First-principles data

We ran r²SCAN with HSE06 band edges on nitrogen replacing oxygen in Ba₂Zr₇O₁₆ (R3̄) (site 18f at 0.01 0.29 0.14) (remark: further charges may be stable) and found that its charge-state transition level (3+/2+) referenced to the VBM is 1.01 eV, its charge-state transition level (3+/2+) under the CBM is 4.41 eV, its charge-state transition level (2+/-) referenced to the VBM is 1.95 eV and its charge-state transition level (2+/-) under the CBM is 3.47 eV. We ran r2SCAN on Sc₁₁Zn₄Al₉ (Cmmm) and found that its magnetization M is 0.01 Bohr magnetons per atom. We ran r2SCAN on the (001) surface of TbIr2Si2 (I4/mmm) (ending in Tb over Si and, on the other side, ending in Si over 2 Ir) and found that its mean specific surface energy is 1.70 J/m^2 and its mean tensile surface stress τ (in-plane average) is 0.3 N/m. We ran r²SCAN+rVV10 on the (111) α-UO₂(OH)₂ surface (H-terminated, with O beneath) and found that its vertical relaxation of surface hydrogen (negative towards the centre of the slab) is 0.27 Å. When Cs₃CoCl₇ (P2₁/c) is calculated with r²SCAN+U+rVV10, the hole effective density of states (Nv) at 300 K is 1.2e+20 per cm³, the E(VB) − E(VB−1) in the spin channel of the valence-band maximum is 0.00 eV and the absolute energy difference between the majority- and minority-spin VBMs is 0.11 eV. We ran r²SCAN with spin–orbit coupling on free holes in MgGe₂O₅ (P1̄) and found that its 600 K Seebeck coefficient when doped to 1e+18 carriers per cubic centimeter is 782 μV K⁻¹, its 600 K Seebeck coefficient when doped to 1e+19 carriers per cubic centimeter is 584 μV K⁻¹, its 600 K Seebeck coefficient when doped to 1e+20 carriers per cubic centimeter is 386 μV K⁻¹ and its 600 K Seebeck coefficient when doped to 1e+21 carriers per cubic centimeter is 192 μV K⁻¹. We ran r²SCAN+rVV10 on CaAg₂SnS₄ (I4̄2m) and found that its average volume per atom is 25.1 Å³ per atom. When Mg₂Pd₃P₂ (C2/m) is calculated with r2SCAN (remark: metallic, and in good metals electrons carry most of the heat), the bulk-to-shear modulus ratio is 3.19, the speed of longitudinal sound waves is 5.07 km s⁻¹, the S-wave velocity V_S is 2.38 km s⁻¹, the average sound velocity is 2.68 km s⁻¹, the θ_D is 318 K and the minimal lattice thermal conductivity (k_min) is 0.87 W m⁻¹ K⁻¹. We ran r2SCAN on La₅Y₃ (Pmmm) and found that its shear elastic modulus is 18.1 GPa, its elastic modulus is 44.6 GPa, its Poisson's ratio (μ) is 0.23, its crystallographic density D_x is 5.49 g/cm^3, its bulk modulus is 27.5 GPa and its elastic anisotropy index Aᵁ is 0.93. We ran PET-OMAD-S (machine-learned potential) on 4H-Cu (P63/mmc) (remark: without LO-TO splitting) and found that its highest Γ-point phonon frequency is 256 1/cm. When ML WS₂/Pt(100) is calculated with r²SCAN+rVV10 with HSE06 band edges (remark: this method failed a lab check: a barrier's change between two contacts, against spectra), the electron barrier height is 1.05 eV and the hole barrier height is 1.02 eV. We ran r²SCAN+rVV10 with HSE06 band edges on Dy on Sb's site in Sb2Te3 (C2/m) (site 4i at 0.24 0 0.68, in the growth that favours it most) and found that its formation energy E_f of the defect with charge +2 for a Fermi level at the top of the valence band is 0.19 eV, its formation energy E_f of the defect with charge 0 for a Fermi level at the top of the valence band is 0.20 eV, its formation energy E_f of the defect with charge -1 for a Fermi level at the top of the valence band is 1.08 eV and its formation energy E_f of the defect with charge -2 for a Fermi level at the top of the valence band is 1.53 eV. We ran r²SCAN+U on γ-CoV₂O₆ (P1̄) and found that its E_above_hull is 0.0 meV atom⁻¹ and its crystallographic density D_x is 4.28 g/cm^3. When Ni3Ir4 (I4/mmm) is calculated with LDA (VWN), the computed electronic band gap is 0.00 eV. We ran r2SCAN on Tl₃Y(PO₄)₂ (P3̄m1) and found that its electron occupation of the 6s subshell per thallium atom is 1.8, its occupied Tl 6s band center relative to the valence band maximum is -2.59 eV, its electron occupation of the 6p subshell per thallium atom is 0.5, its occupied Tl 6p band center relative to the valence band maximum is -3.03 eV, its electron occupation of the 4d subshell per yttrium atom is 1.2 and its occupied Y 4d band center relative to the valence band maximum is -3.73 eV. We ran r²SCAN+rVV10 with HSE06 band edges on In on As's site in Ca3In2As4 (Pnnm) (site 4g at 0.23 0.83 0) and found that its charge-state transition level (0/-) referenced to the VBM is 0.46 eV and its charge-state transition level (0/-) under the CBM is 0.41 eV. We ran r²SCAN+U on goldmanite (Ca₃V₂Si₃O₁₂) and found that its B_0 is 156 GPa. We ran r2SCAN on Ir6ZnAl5 (Cmmm) and found that its elastic constant C11 is 437 GPa, its elastic constant C12 is 150 GPa, its elastic constant C13 is 162 GPa, its elastic constant C22 is 437 GPa, its elastic constant C23 is 161 GPa and its elastic constant C33 is 427 GPa. When monoclinic perovskite BiScO₃ is calculated with GW (G₀W₀@r²SCAN), the computed electronic band gap is 4.24 eV. When ScZrCoGe₂ (C2/m) is calculated with r2SCAN, the Sc 3d projected DOS at the Fermi level (states/eV per Sc atom) is 0.35, the Zr 4d projected DOS at the Fermi level (states/eV per Zr atom) is 0.62, the Co 3d projected DOS at the Fermi level (states/eV per Co atom) is 0.64, the Ge 4s projected DOS at the Fermi level (states/eV per Ge atom) is 0.009 and the Ge 4p projected DOS at the Fermi level (states/eV per Ge atom) is 0.13. When Cu(100) on top of SnF₄(001) is calculated with r²SCAN+rVV10 (remark: this method failed a lab check: work of separation), the work of separation is 0.605 J/m^2. We ran mTASK on PdIn (Pm-3m) (+1.5% biaxial strain in the (111) plane) and found that its average DOS within approximately ±0.2 eV of the Fermi level is 0.307 states/eV per atom and its mean Fermi speed is 11.51 10⁵ m/s. We ran r2SCAN on BiMnS₂Cl (Pnma) (at 300 K) and found that its κ_L along a in a single 100 nm grain is 0.93 W m⁻¹ K⁻¹, its κ_L ∥ b (within one 100 nm grain) is 1.7 W m⁻¹ K⁻¹ and its lattice contribution to the thermal conductivity along c within one grain of size 100 nm is 0.64 W m⁻¹ K⁻¹. When Na₂CaMgBi₂ (Pmc2₁) is calculated with r²SCAN+rVV10 shifted to the HSE06 gap, the static refractive index n(0) is 3.35, the optical permittivity ε_opt is 11.2, the real part of the complex refractive index at 589 nm is 4.23, the Δn (long-wavelength limit) is 0.108, the 589 nm birefringence is 0.203 and the direct absorption edge (α = 1 μm⁻¹) is 0.87 eV. When Sc₆Al₂C (Fm3̄m) is calculated with r2SCAN, the ratio of absorption cross-section to particle volume for a small sphere suspended in water at wavelengths of 400 to 700 nm is 18 μm²/μm³ and the ratio of absorption cross-section to particle volume for a small sphere suspended in water at wavelengths of 700 to 1350 nm is 4.6 μm²/μm³. We ran PBEsol on BaMn2As2 (I4/mmm) and found that its E_form is -0.61 eV/atom. We ran r2SCAN on Na₂ZnSiS₂Se₂ (Fmm2) (-1.2% biaxial strain in the (010) plane) and found that its static relative permittivity is 7.0. When a two-dimensional crystal of PtSSe (Pm) (1 layer) is calculated with HSE06+BSE, the binding energy E_b of the lowest-energy direct exciton is 0.565 eV and the spectral position of the lowest-energy bright exciton is 1.749 eV. When BaAuSn4 (Cmcm) is calculated with r2SCAN, the plasma energy is 4.38 eV, the √⟨v_F²⟩ is 6.78 ×10⁵ m/s, the resistivity–mean free path product (ρλ) is 18.8 ×10⁻¹⁶ Ω m², the minimum plasma energy ħω_p is 2.52 eV, the Drude plasma energy (maximum over directions) is 5.25 eV and the ρλ product along the best axis is 13.6 ×10⁻¹⁶ Ω m². When RbLa2Ti2NbO10 (P4mm) is calculated with HSE06, the computed E_g (direct) is 3.42 eV and the computed band gap with SOC is 3.33 eV. When TiTaZn₄ (F4̄3m) is calculated with r2SCAN, the magnetization M is 0.00 Bohr magnetons per atom. When Zr2SnC MAX phase (P63/mmc) is calculated with r2SCAN, the average volume per atom is 18.1 Å³ per atom.